{"compound": "Y3IrGa3", "space_group": "C2/m", "method": "r2SCAN, with independent particles", "imaginary refractive index k of the film at 365 nm": 2.11, "film refractive index at 365 nm": 2.31}
{"compound": "trigonal GaBiTeO6", "space_group": "P312", "method": "r2SCAN with the gap of HSE06, with independent particles", "imaginary refractive index k of the film at 365 nm": 0.00, "film refractive index at 365 nm": 2.30}
{"compound": "monoclinic Ti4ZrC5", "space_group": "C2/m", "method": "r2SCAN, with independent particles", "imaginary refractive index k of the film at 365 nm": 2.46, "film refractive index at 365 nm": 2.90}
{"compound": "orthorhombic CuMnRe2Si5", "space_group": "Imm2", "method": "r2SCAN with the gap of HSE06, with independent particles", "imaginary refractive index k of the film at 365 nm": 1.96, "film refractive index at 365 nm": 4.63}